According to PBEsol, L12 VPd3 has a volume of the unit cell (4 atoms) of 56.52 Å³.
At the Tersoff (force field) level, lonsdaleite (C) (P63/mmc, No. 194) shows a volume of the unit cell of 22.67 Å³ and a number of atoms in the cell of 4.
According to LDA, AlGaSb2 (P3m1, No. 156) has a volume of the unit cell of 112.3 Å³ and a number of atoms in the cell of 4.
According to MEAM (force field), NiCu2 (Immm, No. 71) has a volume of the unit cell (Z = 2) of 68.97 Å³.
According to r2SCAN+rVV10, ZnGeTe5 (I-4) has a volume of the unit cell (14 atoms) of 436.1 Å³.
According to MS1, BeIn2SiN4 (I-42m, No. 121) has a volume of the unit cell of 187.7 Å³ and a number of atoms in the cell of 16.
According to r2SCAN, Fe4Pt5 (I4/mmm, No. 139) has a volume of the unit cell (Z = 2) of 255.6 Å³.
At the HSE06 level, Cd2Al2O5 (R3m, No. 160) shows a volume of the unit cell (hexagonal axes) of 317.6 Å³ and a number of atoms in the cell of 27.
According to PET-OMAD-S+D3(BJ) (machine-learned potential), SrPbMgH6 (P3m1, No. 156) has a volume of the unit cell (Z = 1) of 101.5 Å³ and a volume per atom of 11.28 Å³.
At the PBEsol level, PtNiAl3 (P3m1) shows a volume of the unit cell of 73.99 Å³ and a number of atoms in the cell of 5.
According to HSE06, V2GaB (P63/mmc, No. 194) has a volume of the unit cell of 97.31 Å³ and a number of formula units Z of 2.
At the r2SCAN+rVV10 level, PtNi5 (P4/mmm, No. 123) shows a volume of the unit cell (6 atoms) of 68.13 Å³ and a volume per atom of 11.36 Å³.
At the r2SCAN level, Sc3GaN (Pm-3m, No. 221) shows a volume of the unit cell (5 atoms) of 83.93 Å³ and a volume per atom of 16.79 Å³.
At the PBEsol level, CoCrF6 (R-3, No. 148) shows a volume of the unit cell (hexagonal axes) of 276.7 Å³ and a number of atoms in the cell of 24.
At the HSE06 level, CsNaPo (P4/nmm, No. 129) shows a volume of the unit cell (Z = 2) of 261.7 Å³.
At the PET-OMat-S (machine-learned potential) level, WMoIrCu (Pmm2, No. 25) shows a volume of the unit cell (Z = 1) of 58.25 Å³.
According to r2SCAN+D3(BJ)-ATM, Hf2Nb3Mo (Cmmm, No. 65) has a volume of the unit cell of 225.1 Å³, a number of atoms in the cell of 12 and a volume per atom of 18.76 Å³.
According to MS1, CePtBi (F-43m, No. 216) has a volume of the unit cell of 315.3 Å³ and a number of formula units Z of 4.
At the r2SCAN level, Cu3AgIn4Te8 (R3m, No. 160) shows a volume of the unit cell (hexagonal axes) of 1496 Å³ and a number of formula units Z of 3.
According to r2SCAN, YHf3N5 (P63/mmc, No. 194) has a volume of the unit cell (18 atoms) of 238.7 Å³.
According to r2SCAN, RbKAu2S2 (Amm2, No. 38) has a volume of the unit cell of 348.1 Å³ and a number of formula units Z of 2.
According to vdW-DF3-opt1, Ti2AgAl3 (Cmmm, No. 65) has a volume of the unit cell of 190.3 Å³ and a number of formula units Z of 2.
According to r2SCAN, Ba2TiVS6 (P-3m1, No. 164) has a volume of the unit cell (Z = 1) of 226.5 Å³.
According to r2SCAN, GaAl2As3 (P3m1, No. 156) has a volume of the unit cell (6 atoms) of 137.6 Å³ and a volume per atom of 22.93 Å³.